Calculated properties

Zr2PbC MAX phase, (11-20) surface plane, slab thickness = 8.4 Å; r²SCAN; surface energy: 1.8 J/m^2
V2Mo3 [R-3m]; PET-OMat-S (machine-learned potential) (remark: without LO-TO splitting); maximum zone-center phonon frequency (no LO-TO splitting): 262 cm-1
C14H17FN2O2S [P21]; HSE; computed bandgap energy: 4.2 eV
Ag2MgTiSe4 [I-4]; r2SCAN+rVV10 and r2SCAN; position of the strongest Raman peak: 220 cm-1; area % of the strongest Raman peak: 45; scattering efficiency of the strongest Raman line: 4600 ×10⁻⁹ per cm per sr; spectrally integrated Raman efficiency (all bands): 10000 ×10⁻⁹ per cm per sr; Tr(ε∞)/3: 7.42
Cs2PbNpS4 [P2/m]; HSE; computed minimum direct band gap: 1.91 eV
CsYbGaTe3 [Cmcm]; r2SCAN+rVV10; normalized first moment of the occupied Ga 4s projected density of states about EF: -7.70 eV; per-atom electron population of the occupied Ga(4p) states: 1.9; per-atom electron population of the occupied Te(5s) states: 1.7; normalized first moment of the occupied Te 5s projected density of states about EF: -11.73 eV; per-atom electron population of the occupied Te(5p) states: 4.5; normalized first moment of the occupied Te 5p projected density of states about EF: -3.07 eV
Mo3Mn3Ir3Si2Ge [Imm2]; SOGGA (remark: doubtful); magnetic moment: 0.5 μB per atom
MnFeNi6 [P4/mmm]; r²SCAN; unscreened plasma frequency: 5.93 eV; Fermi velocity vF (rms): 5.90 ×10⁵ m/s; ρλ: 10.3 ×10⁻¹⁶ Ω m²; lowest plasma frequency ωp: 5.87 eV; maximum plasma frequency: 6.04 eV; ρ0λ along the best axis: 10.2 ×10⁻¹⁶ Ω m²
TiCoGe [P-62m], +3.6% equibiaxial strain in (0001); PBEsol+DMFT; computed bandgap energy: 0.0 eV
Ca4TaN4 [P-1], evaluated at temperature T = 600 K; r²SCAN; lattice component of thermal conductivity (κl): 2.6 W m⁻¹ K⁻¹; κL (isotopically pure): 2.6 W m⁻¹ K⁻¹; lattice thermal conductivity at a grain size of 100 nm: 2.1 W m⁻¹ K⁻¹; phonon thermal diffusivity Dph: 1.1 mm²/s; isochoric heat capacity per unit volume: 2.37 MJ/(m³ K); Cv-weighted anharmonic phonon linewidth as % of frequency: 4.3
Ti3Pt2Ga [P4/mmm]; r²SCAN; ε2^inter(3 eV): 15; ε2^inter(5 eV): 12
La2CoCu3As4 [P-4m2]; r²SCAN; maximum ρλ over the transport axes: 111 ×10⁻¹⁶ Ω m²
Sr2AgSn3 [Pmm2]; r²SCAN; mean Bader atomic volume of strontium: 21.8 Å³; mean Bader atomic volume of silver: 30.2 Å³; mean Bader atomic volume of tin: 37.5 Å³
RhPd2PtSn2 [Pmc21]; r²SCAN; average net Bader charge per Rh atom: -0.35 e; average net Bader charge per Pd atom: -0.33 e; average net Bader charge per Pt atom: -0.77 e; average net Bader charge per Sn atom: 0.89 e
CoSn2 (cobalt distannide) [I4/mcm], Nb incorporated on the Sn sublattice (NbSn), substituted fraction x = 1/16; r²SCAN; lattice parameter a: 6.276 Å; c-axis lattice parameter: 5.429 Å; avg. dopant–NN distance (15 neighbors): 3.095 Å; relative change in mean atomic volume: -1.098 %
Ca2ZrSi4O12 [P21/m], electrons as charge carriers; r2SCAN + SOC; largest ratio of power factor to scattering time at 300 K: 3.5 ×10¹⁰ W/(m K² s); largest ratio of power factor to scattering time at 900 K: 4.5 ×10¹⁰ W/(m K² s)